First-principles data

When BaSrCu₂ [P6̄m2] is calculated with r2SCAN+rVV10, the interband imaginary permittivity ε″ at 3 eV is 5.2 and the interband imaginary permittivity ε″ at 5 eV is 2.3. We ran r2SCAN+U on Mg₂V₃O₈ [C2/m] and found that its m*_DOS (electrons) is 4.0 m_0, its effective density of states for electrons at T = 300 K is 2e+20 cm⁻³, its energy separation to the next conduction band of the same spin is 0.37 eV, its effective hole mass is 4.2 m_0, its hole density-of-states effective mass is 4.8 m_0 and its valence-band effective DOS at 300 K is 2.6e+20 cm⁻³. When Pm-3m NiAl(111) on P63/mmc InSe(0001) is calculated with r2SCAN+rVV10 (remark: this method failed a lab check: work of separation), the work of separation is 1.25 J m⁻². We ran r2SCAN meta-GGA on a (111) slab of Ti₂Ni [Fd3̄m] (terminated by 3 Ti over Ni and, on the other side, terminated by Ni over 3 Ti) and found that its average surface formation energy is 2.15 J m⁻² and its mean direction-averaged surface stress (tensile positive) is 1.5 N/m. When CuHfVO₅ [P1̄] is calculated with r2SCAN meta-GGA, the mean atomic volume is 10.6 A^3/atom. When N on Te's site in chalcopyrite CuGaTe2 [I-42d] is calculated with r2SCAN+rVV10 with HSE06 band edges, the acceptor ionization energy (1-/0) is 0.03 eV. When CdInSbTe [R3m] is calculated with r2SCAN+rVV10, the EFG V_zz (Sb) is -7.62 ×10²¹ V/m², the asymmetry parameter η of the Sb EFG tensor is 0.00, the magnitude of the Sb quadrupole coupling constant is 100 MHz, the position of the highest-frequency peak in the antimony NQR spectrum is 30.0 MHz, the EFG V_zz (Te) is 9.94 ×10²¹ V/m² and the asymmetry parameter η of the Te EFG tensor is 0.00. When Ba₂ZrPtO₆ [Fm3̄m] is calculated with PET-OMAD-S (machine-learned potential), the mean atomic volume is 13.6 A^3/atom. When Y₃CuAl₃Si₂ [P6̄2m] is calculated with r2SCAN meta-GGA, the shear modulus is 61.6 GPa, the Young's modulus E is 151 GPa, the Poisson's ratio is 0.23, the density is 4.50 g/cm3, the B is 92.4 GPa and the universal anisotropic index is 0.55. We ran HSE06 hybrid DFT on B on Mg's site next to Ti on Mg's site in MgO [Fm-3m] (remark: B_Mg–Ti_Mg can rearrange into a lower defect) and found that its acceptor ionization energy (1-/0) is 5.78 eV and its (1-/0) defect level below the bottom of the conduction band is 0.76 eV. We ran r2SCAN meta-GGA on zinc orthostannate [Cmmm] and found that its low-frequency dielectric constant is 19.9. We ran r2SCAN+rVV10 on CBr3F [Pnma] and found that its energy spacing of the two uppermost valence bands is 0.00 eV.